Computed values

r²SCAN+rVV10 gives BaCaPt [P4/nmm] a conventional cell volume (Z = 2) of 183.8 Å³.
DFT-HSE06 gives CaZnGeS₄ [I-4, tetragonal] a unit cell volume (14 atoms) of 314.6 Å³ and a volume per atom of 22.47 Å³.
AM05 gives reedmergnerite (NaSi₃BO₈) a unit cell volume of 303.9 Å³, a number of atoms in the cell of 26 and a volume per atom of 11.69 Å³.
SevenNet-l3i5 (machine-learned potential) predicts that hafnium antimonide (HfSb₂) [P4/nmm, tetragonal] has a cell volume of 147.0 Å³, a number of formula units Z of 2 and a volume per atom of 24.50 Å³.
MACE-MPA-0 (machine-learned potential) gives Hf4InC2Te [Amm2] a unit cell volume (Z = 2) of 281.9 Å³ and a volume per atom of 17.62 Å³.
DFT-r2SCAN predicts that Nb₄BS₄ [I4/mcm, tetragonal] has a cell volume of 953.3 Å³ and a number of atoms in the cell of 36.
r²SCAN+rVV10 gives Ra₂Pt₂Ag intermetallic [Immm, orthorhombic] a unit cell volume (Z = 2) of 272.3 Å³.
DFT-r2SCAN gives PrRhIn intermetallic [P-62m, hexagonal] a conventional cell volume (Z = 3) of 204.8 Å³.
PET-OMAD-S+D3(BJ) (machine-learned potential) gives zinc tin nitride (ZnSnN₂) [R3m, rhombohedral] a volume of the unit cell (hexagonal axes) of 158.7 Å³ and a number of atoms in the cell of 12.
r²SCAN-L predicts that Sr₃PtAl₃Sn₂ intermetallic [P-62m, hexagonal] has a unit-cell volume of 227.5 Å³ and a number of atoms in the cell of 9.
DFT-PBEsol gives barium aluminum silicide (BaAl₃Si) [I4mm, tetragonal] a conventional cell volume (Z = 2) of 218.1 Å³ and a volume per atom of 21.81 Å³.
DFT-PBEsol predicts that rhombohedral CuScO₂ has a conventional cell volume (hexagonal axes, 12 atoms) of 150.3 Å³.
EAM (force field) predicts that Ta₂CuAl₅ intermetallic [P4/mmm, tetragonal] has a unit cell volume (Z = 1) of 128.7 Å³ and a volume per atom of 16.09 Å³.
r²SCAN+rVV10 predicts that Zn4BeS5 [I-4m2] has a unit cell volume (Z = 2) of 365.8 Å³ and a volume per atom of 18.29 Å³.
DFT-PBE predicts that magnesium zinc selenide (Mg₃ZnSe₄) [Pm-3m, cubic] has a unit cell volume of 164.3 Å³ and a number of formula units Z of 1.
HSEsol predicts that MnCd3O4 [Pmmm] (remark: not the ground state) has a unit cell volume of 97.25 Å³, a number of formula units Z of 1 and a volume per atom of 12.16 Å³.
DFT-r2SCAN predicts that ordered Ba₀.₅Sr₀.₅ [Pm-3m, cubic] has a volume of the unit cell of 121.3 Å³ and a number of atoms in the cell of 2.
DFT-PBEsol predicts that Mo3Ru2Ni [P-6m2] has a unit cell volume of 83.32 Å³ and a number of atoms in the cell of 6.
DFT-PBE predicts that Ag₃PO₄ [C2/c, monoclinic] has a unit cell volume (Z = 4) of 462.7 Å³ and a volume per atom of 14.46 Å³.
DFT-PBEsol gives Fe₂PtNi₉ intermetallic [P4/mmm, tetragonal] a unit cell volume (Z = 1) of 131.5 Å³.
DFT (LDA) predicts that ZrTaSeTe₃ [P3m1, trigonal] has a volume of the unit cell (6 atoms) of 151.3 Å³ and a volume per atom of 25.21 Å³.
MACE-MPA-0 (machine-learned potential) gives sodium manganese oxide (NaMnO₂) [P-1, triclinic] a unit cell volume of 45.89 Å³ and a number of atoms in the cell of 4.
vdW-DF-cx gives Cs2InGaSe4 [I-42m] a unit cell volume of 496.5 Å³ and a number of atoms in the cell of 16.
r²SCAN+U predicts that cesium rubidium iron fluoride (Cs₂RbFeF₆) [Fm-3m, cubic] has a unit cell volume (40 atoms) of 786.4 Å³ and a volume per atom of 19.66 Å³.